[DFT-r2SCAN] hafnium zirconium gallium antimonide (Hf₃Zr₃GaSb₂) (space group P-62m) (remark: metallic, and in good metals electrons carry most of the heat): bulk over shear modulus = 1.83, longitudinal sound speed = 4.71 km/s, transverse sound speed = 2.65 km/s, mean sound speed = 2.94 km/s, Debye temperature = 315 K, minimum lattice thermal conductivity = 0.72 W/(m K)
[DFT-r2SCAN] calcium iridium indium germanide (CaIr₄In₂Ge₄) (space group I-42m): bulk over shear modulus = 1.80, longitudinal sound speed = 4.95 km/s, transverse sound speed = 2.79 km/s, mean sound speed = 3.11 km/s, Debye temperature = 347 K, minimum lattice thermal conductivity = 0.82 W/(m K)
[DFT-r2SCAN] Y₂RhPt₃In₂ intermetallic (space group P3m1) (remark: metallic, and in good metals electrons carry most of the heat): bulk over shear modulus = 3.12, longitudinal sound speed = 4.08 km/s, transverse sound speed = 1.93 km/s, mean sound speed = 2.17 km/s, Debye temperature = 239 K, minimum lattice thermal conductivity = 0.60 W/(m K)
[DFT-r2SCAN] CrRu₃Ga₂ intermetallic (space group P4/mmm) (remark: metallic, and in good metals electrons carry most of the heat): bulk over shear modulus = 1.95, longitudinal sound speed = 6.11 km/s, transverse sound speed = 3.37 km/s, mean sound speed = 3.75 km/s, Debye temperature = 471 K, minimum lattice thermal conductivity = 1.3 W/(m K)